crystal & space group & functional & dense-line contrast of the mask [%] & mask's best-focus shift between two pitches [nm] \\
\hline
tetragonal MnRuAl3 & I4mm, #107 & Meep, on r2SCAN & 95.4 & 5.8 \\